Computed values

V4InSnC2 in P-6m2 was studied in DFT (r2SCAN), where its bulk elastic modulus equals 147 GPa.

Nb6CoGa2 in P-62m was studied in DFT (r2SCAN), where its bulk elastic modulus equals 186 GPa.

Within DFT (LDA), Ca2AsI in R-3m is found to have a bulk elastic modulus of 38 GPa.

Y4SeTe2 in R-3m was studied in DFT-PBEsol, where its bulk elastic modulus equals 63 GPa.